At the PET-MAD, by classical dynamics level, rhombohedral RbLiSc2O4 [#160] (element: Li, temperature: 600, vacancies: 2) (remark: an upper limit) shows a log10 of the Li tracer diffusion coefficient (or its upper bound) at 600 K with 2% Li vacancies, from MD with a universal interatomic potential of -6.39 cm²/s and a base-10 logarithm of the lithium ion conductivity (or its upper limit) at 600 K with 2% vacancies on the lithium sublattice from molecular dynamics using a universal machine-learning potential of -1.91 S/cm.